Computed values

Formula & Space group & Functional & Result \\
\hline
NiCr$_2$Te$_2$ (nickel chromium telluride) & Ibam, no. 72 & r²SCAN+rVV10 & Cr-site μ$_{spin}$ magnitude (incl. SOC) 3.32 Bohr magnetons \\
Tl$_2$AgCuCl$_5$ (thallium silver copper chloride) & Cmc2$_1$, no. 36 & r²SCAN+U+rVV10 & Cu-site μ$_{spin}$ magnitude (incl. SOC) 0.28 Bohr magnetons \\
Co-Ni-Pd-Pt compound CoNiPdPt & I-4m2, no. 119 & r2SCAN & Co-site μ$_{spin}$ magnitude (incl. SOC) 2.24 Bohr magnetons; Ni-site μ$_{spin}$ magnitude (incl. SOC) 0.95 Bohr magnetons; Pd-site μ$_{spin}$ magnitude (incl. SOC) 0.34 Bohr magnetons; Pt-site μ$_{spin}$ magnitude (incl. SOC) 0.45 Bohr magnetons; total spin magnetization with SOC 3.81 μB per formula unit \\
Ce$_2$BiCuS$_5$ (cerium bismuth copper sulfide) & Pnma, no. 62 & r2SCAN & Ce-site μ$_{spin}$ magnitude (incl. SOC) 0.98 Bohr magnetons; total spin magnetization with SOC 1.98 μB per formula unit \\